La2GeB2O8 [Pbcn, No. 60] / r2SCAN meta-GGA / G: 65.7 GPa / modulus of elasticity in tension: 169 GPa / Poisson's ratio (μ): 0.29 / ρ: 5.43 g/cm³ / K: 130 GPa / universal elastic anisotropy (A_U): 0.18
SrAg2BS4 [I-42m, No. 121] / r2SCAN meta-GGA / G: 25.4 GPa / modulus of elasticity in tension: 67.3 GPa / Poisson's ratio (μ): 0.33 / ρ: 4.70 g/cm³ / K: 62.5 GPa / universal elastic anisotropy (A_U): 0.15
Ti5FePd14 [P4/m, No. 83] / r2SCAN meta-GGA / G: 90 GPa / modulus of elasticity in tension: 232 GPa
Hf5Cu3 [P4/mmm] / r2SCAN meta-GGA / G: 55 GPa / modulus of elasticity in tension: 145 GPa
Sc4NbRh5 [P4/mmm, No. 123] / r2SCAN meta-GGA / G: 48.0 GPa / modulus of elasticity in tension: 131 GPa / Poisson's ratio (μ): 0.36 / ρ: 7.98 g/cm³ / K: 155 GPa / universal elastic anisotropy (A_U): 0.75
CoPdGa2 [P4/mmm] / r2SCAN meta-GGA / G: 60.4 GPa / modulus of elasticity in tension: 162 GPa / Poisson's ratio (μ): 0.34 / ρ: 9.65 g/cm³ / K: 168 GPa / universal elastic anisotropy (A_U): 0.55
ReSeS [P-1] / r2SCAN+rVV10 / G: 35 GPa / modulus of elasticity in tension: 87 GPa
Ba2Sr4Y3W6N18 [C2/m, No. 12] / r2SCAN meta-GGA / G: 78 GPa / modulus of elasticity in tension: 201 GPa
Y5GaAl2 [I4/mcm, No. 140] / r2SCAN meta-GGA / G: 34.2 GPa / modulus of elasticity in tension: 85.4 GPa / Poisson's ratio (μ): 0.25 / ρ: 4.41 g/cm³ / K: 55.4 GPa / universal elastic anisotropy (A_U): 0.95
C20H36N4O10 [P-1] / r2SCAN+rVV10 / G: 8.7 GPa / modulus of elasticity in tension: 22.8 GPa / Poisson's ratio (μ): 0.31 / ρ: 1.42 g/cm³ / K: 14.1 GPa / universal elastic anisotropy (A_U): 11
Mn2FeGeN [P4/mmm, No. 123] / r2SCAN meta-GGA / G: 63.9 GPa / modulus of elasticity in tension: 162 GPa / Poisson's ratio (μ): 0.27 / ρ: 6.86 g/cm³ / K: 115 GPa / universal elastic anisotropy (A_U): 0.69
Ag2PdSn [F-43m, No. 216] / r2SCAN meta-GGA / G: 18.2 GPa / modulus of elasticity in tension: 52.0 GPa / Poisson's ratio (μ): 0.42 / ρ: 10.3 g/cm³ / K: 114 GPa / universal elastic anisotropy (A_U): 36
Ba4PdPt3 [Pmm2] / r2SCAN meta-GGA / G: 17.1 GPa / modulus of elasticity in tension: 45.3 GPa / Poisson's ratio (μ): 0.32 / ρ: 8.65 g/cm³ / K: 43.1 GPa / universal elastic anisotropy (A_U): 0.17
Ti3Ir2CuGaAl2 [Amm2] / r2SCAN meta-GGA / G: 92.6 GPa / modulus of elasticity in tension: 237 GPa / Poisson's ratio (μ): 0.28 / ρ: 8.92 g/cm³ / K: 178 GPa / universal elastic anisotropy (A_U): 0.06
Ba2CrN3 [P-1, No. 2] / r2SCAN meta-GGA / G: 35.5 GPa / modulus of elasticity in tension: 93.1 GPa / Poisson's ratio (μ): 0.31 / ρ: 5.68 g/cm³ / K: 80.1 GPa / universal elastic anisotropy (A_U): 0.90
Y2Au3Si2 [C2/m] / r2SCAN meta-GGA / G: 49.7 GPa / modulus of elasticity in tension: 130 GPa / Poisson's ratio (μ): 0.31 / ρ: 10.1 g/cm³ / K: 114 GPa / universal elastic anisotropy (A_U): 0.18
BaIn3Bi4 [C2/m] / r2SCAN+rVV10 / G: 8.1 GPa / modulus of elasticity in tension: 22.9 GPa / Poisson's ratio (μ): 0.40 / ρ: 8.39 g/cm³ / K: 39.2 GPa / universal elastic anisotropy (A_U): 1.1
NaPd2Al [P4/mmm, No. 123] / r2SCAN meta-GGA / G: 34.5 GPa / modulus of elasticity in tension: 90 GPa
BaSnGe [P-3m1, No. 164] / r2SCAN meta-GGA / G: 27 GPa / modulus of elasticity in tension: 66 GPa
TaNb4Cu4Si4 [I4/m, No. 87] / r2SCAN meta-GGA / G: 111 GPa / modulus of elasticity in tension: 281 GPa / Poisson's ratio (μ): 0.26 / ρ: 8.23 g/cm³ / K: 197 GPa / universal elastic anisotropy (A_U): 0.20
Ta3Te2 [I4/mmm, No. 139] / r2SCAN+rVV10 / G: 33 GPa / modulus of elasticity in tension: 86 GPa
FePd15Cu4 [P4/mmm, No. 123] / r2SCAN meta-GGA / G: 56 GPa / modulus of elasticity in tension: 151 GPa
CrZrSe4 [P2/m, No. 10] / r2SCAN+rVV10 / G: 19.9 GPa / modulus of elasticity in tension: 51.3 GPa / Poisson's ratio (μ): 0.29 / ρ: 5.58 g/cm³ / K: 37.2 GPa / universal elastic anisotropy (A_U): 2.0
Sr2GeO4 [P21/c] / r2SCAN+rVV10 / G: 45 GPa / modulus of elasticity in tension: 116 GPa